{"formula": "orthorhombic MoNi", "sg": "No. 51", "xc": "PBEsol", "net moment per formula unit [μB]": 0.00}
{"formula": "rhombohedral LuCuO₂", "sg": "No. 166", "xc": "r2SCAN", "net moment per formula unit [μB]": 0.00}
{"formula": "orthorhombic Ba₄Al₆O₁₂(O₂)", "sg": "No. 42", "xc": "r2SCAN", "net moment per formula unit [μB]": 0.00}
{"formula": "rhombohedral CaNi₃Se₄", "sg": "No. 166", "xc": "r2SCAN", "remark": "the magnetic order is undecided", "net moment per formula unit [μB]": 0.00}
{"formula": "tetragonal CrAl₂ScN", "sg": "No. 123", "xc": "HSE06", "remark": "doubtful: it relaxed to a cell whose proportions differ from the given one's by over 8%; another spin order may be lower", "net moment per formula unit [μB]": 2.50}
{"formula": "orthorhombic tungsten sulfoselenide (WSeS)", "sg": "No. 58", "xc": "r²SCAN+rVV10", "net moment per formula unit [μB]": 0.00}
{"formula": "orthorhombic Nb₂CoAl₃", "sg": "No. 63", "xc": "r2SCAN", "net moment per formula unit [μB]": 0.00}
{"formula": "monoclinic Ag₂Fe₂SeTe₃", "sg": "No. 5", "xc": "r2SCAN", "remark": "not the ground state", "net moment per formula unit [μB]": 8.61}
{"formula": "tetragonal Tl₈TeSe₃", "sg": "No. 81", "xc": "PBE", "net moment per formula unit [μB]": 0.00}
{"formula": "Cu2S", "sg": "Pn-3m", "xc": "HSE06", "net moment per formula unit [μB]": 0.00}
{"formula": "monoclinic Ag₂CdSiTe₂S₂", "sg": "No. 5", "xc": "r²SCAN+rVV10", "net moment per formula unit [μB]": 0.00}
{"formula": "CsCl-type MgEr", "xc": "LDA", "remark": "other calculations of this phase find no net moment", "net moment per formula unit [μB]": 2.3}
{"formula": "trigonal HgSeS₃", "sg": "No. 144", "xc": "r2SCAN", "net moment per formula unit [μB]": 0.00}
{"formula": "tetragonal Ba₂TiMnO₆", "sg": "No. 123", "xc": "r2SCAN", "remark": "not the ground state", "net moment per formula unit [μB]": 3.06}
{"formula": "Sc8Al", "sg": "Cmcm", "xc": "r2SCAN", "remark": "the magnetic order is undecided", "net moment per formula unit [μB]": 0.94}
{"formula": "monoclinic TaMn₂Fe₂Cd", "sg": "No. 5", "xc": "r2SCAN", "remark": "another spin order may be lower", "net moment per formula unit [μB]": 6.95}
{"formula": "Co3CuInSb", "sg": "P3m1", "xc": "AM05", "remark": "another spin order may be lower", "net moment per formula unit [μB]": 0.82}
{"formula": "tetragonal Ru₂Co₂Cu", "sg": "No. 107", "xc": "MGGAC", "remark": "another spin order may be lower", "net moment per formula unit [μB]": 3.93}
{"formula": "UPS", "sg": "P4/nmm", "xc": "LDA+SOC", "net moment per formula unit [μB]": 0.52}
{"formula": "trigonal KCoGaF₆", "sg": "No. 149", "xc": "PBEsol", "remark": "another spin order may be lower", "net moment per formula unit [μB]": 3.00}
{"formula": "orthorhombic Y₂Co₂GeC", "sg": "No. 71", "xc": "r2SCAN", "net moment per formula unit [μB]": 0.00}
{"formula": "tetragonal V₂Si", "sg": "No. 139", "xc": "r2SCAN", "net moment per formula unit [μB]": 0.00}
{"formula": "trigonal Mo₂MnS₂Se₄", "sg": "No. 156", "xc": "r²SCAN+rVV10", "remark": "not the ground state; doubtful: two programs disagree under rVV10", "net moment per formula unit [μB]": 3.00}
{"formula": "Y2In3N5", "sg": "P2/m", "xc": "r2SCAN", "net moment per formula unit [μB]": 0.00}
{"formula": "tetragonal LiSr₂H₄", "sg": "No. 139", "xc": "r2SCAN", "net moment per formula unit [μB]": 1.00}
{"formula": "rhombohedral UHf₄N₅", "sg": "No. 166", "xc": "r2SCAN", "remark": "the magnetic order is undecided", "net moment per formula unit [μB]": 0.00}
{"formula": "RbLuO2", "sg": "R-3m", "xc": "HSE06", "net moment per formula unit [μB]": 0.00}
{"formula": "triclinic Hg₃InSe₄Br", "sg": "No. 1", "xc": "r²SCAN+rVV10", "net moment per formula unit [μB]": 0.00}
{"formula": "monoclinic In₃Se₂S₂", "sg": "No. 12", "xc": "PBEsol", "net moment per formula unit [μB]": 0.00}
{"formula": "rhombohedral La₃RhTe₄", "sg": "No. 160", "xc": "PBE", "net moment per formula unit [μB]": 0.00}
{"formula": "EuAl4", "sg": "I4/mmm", "xc": "PBEsol", "net moment per formula unit [μB]": 6.95}
{"formula": "FePd", "sg": "Fd-3m", "xc": "r2SCAN", "net moment per formula unit [μB]": 3.4}